PET-OMAD-S (machine-learned potential) gives barium (Ba) [Fm3̄m] a unit cell volume of 234.5 Å³ and a number of atoms in the cell of 4.
r²SCAN+D3(BJ) gives ClHOTh [R3̄m] a unit cell volume (hexagonal axes, 24 atoms) of 402.5 Å³.
PET-OMAD-S (machine-learned potential) gives CuLaS₂ [P3m1] a unit cell volume (Z = 1) of 86.42 Å³.
MACE-MPA-0 (machine-learned potential) gives Al₅Cu₂Ir₂Ni [Amm2] a unit cell volume (Z = 2) of 263.1 Å³ and a volume per atom of 13.16 Å³.
r²SCAN gives GeSc₂Se [R3̄m] a unit cell volume (hexagonal axes, 12 atoms) of 250.8 Å³.
r²SCAN+rVV10 predicts that HgZnGeS4 [I-4] has a unit cell volume (Z = 2) of 306.6 Å³.
GGA-PBE gives Al₂AsP [R3m] a unit cell volume (hexagonal axes) of 531.8 Å³ and a number of formula units Z of 6.
GGA-PBEsol gives HfTiO4 [Pc] a unit cell volume of 128.0 Å³ and a number of atoms in the cell of 12.
HSE gives ordered Ta₀.₅Nb₀.₅Al₃ [P4/mmm] a unit cell volume (8 atoms) of 134.7 Å³.
SevenNet-l3i5 (machine-learned potential) predicts that Mg2SeS [P-4m2] has a unit cell volume of 99.94 Å³ and a number of formula units Z of 1.
r²SCAN predicts that D022 niobium trialuminide has a unit cell volume (8 atoms) of 126.1 Å³ and a volume per atom of 15.76 Å³.
r²SCAN+rVV10 predicts that C₃H₁₀Cd₂N₂Se₂ [Cmc2₁] has a unit cell volume of 951.5 Å³ and a number of formula units Z of 4.